Simulation summary

Mn2Fe3Ge [P63/mmc] was studied in HSE12s, where its magnetization M equals 3.07 μB per atom.
Within r2SCAN, K3Sr2RhO6 [C2/m] is found to have a magnetization M of 0.00 μB per atom.
Within vdW-DF-C09, CsIrF6 [R-3m] (-0.75% uniaxial strain along [0001]) is found to have a magnetization M of 0.25 μB per atom.
Within r2SCAN+U+rVV10, FeI3 [Fd-3m, no. 227] is found to have a magnetization M of 0.00 μB per atom.